First-principles data

Mg2GaSbN4 (space group Pmn21, No. 31) by r2SCAN → mean Bader basin volume (Mg) 5.3 Å³, mean Bader basin volume (Ga) 9.7 Å³, mean Bader basin volume (Sb) 13.6 Å³, mean Bader basin volume (N) 17.2 Å³
FeRuPt14 (space group Amm2, No. 38) by r2SCAN → theoretical band gap 0.00 eV
Ag3ReCl2F6 (space group C2/m, No. 12) by r2SCAN → nearest neighbours (Re–F) 1.90 Å, nearest neighbours (Ag–Cl) 2.48 Å
In4NP3 (space group Pmm2, No. 25) by HSE06 → volume 22.7 Å³ per atom
Th6Mn23-type Lu6Fe23 by r2SCAN → volume 14.7 Å³ per atom
SiBi4Se7 (space group P-3m1, No. 164), (0001)-plane biaxial strain: -3% by HSE06 → theoretical band gap 0.87 eV
Nb3AsTe3 (space group P63/m) by r2SCAN → resistivity at 300 K 140.0 μΩ cm
MgZrZn11 (space group C2/m, No. 12) by r2SCAN → states at the Fermi level per eV per atom of its element (Zr 4d) 1.26, states at the Fermi level per eV per atom of its element (Zn 3d) 0.006